BaW₂O₆ [C2/m, monoclinic]; r²SCAN+U; ΔHf -2.47 eV atom⁻¹
Sc₄As₃Te [P6₃/mmc, hexagonal]; r2SCAN meta-GGA; ΔHf -1.58 eV atom⁻¹
Ba2AuGa7 [P-4m2]; r2SCAN meta-GGA; C11 85.7 GPa; C12 37.1 GPa; C13 43.4 GPa; C33 87.0 GPa; C44 29.9 GPa; C66 31.2 GPa
Y4AsN2Se [P2/m]; r²SCAN+SOC; mean atomic volume 19.0 Å^3/atom